Calculations on MgZnS2 (Pna2_1) with DFT-HSE06 yield a minimum vertical separation between the two lowest conduction bands near the CBM (HSE06, up to 5 eV) of 0.98 eV.